{"compound": "BaAlGeF", "space_group": "P4/nmm", "system": "temperature: 600 K", "method": "r²SCAN", "50% thermal conductivity accumulation frequency [1/cm]": 61, "90% thermal conductivity accumulation frequency [1/cm]": 219}
{"compound": "CaZrO3", "space_group": "R3c", "system": "at 300 K", "method": "r²SCAN", "50% thermal conductivity accumulation frequency [1/cm]": 74, "90% thermal conductivity accumulation frequency [1/cm]": 224}
{"compound": "Ga3PSe3", "space_group": "Pmn21", "system": "temperature: 600 K", "method": "r²SCAN", "50% thermal conductivity accumulation frequency [1/cm]": 45, "90% thermal conductivity accumulation frequency [1/cm]": 103}
{"compound": "Sr2PtTiO6", "space_group": "P21/c", "system": "temperature: 600 K", "method": "r²SCAN", "50% thermal conductivity accumulation frequency [1/cm]": 76, "90% thermal conductivity accumulation frequency [1/cm]": 301}